- SmFeGe2O7 in P21/c: r2SCAN+U net magnetisation without the 4f contribution 0.00 μB per formula unit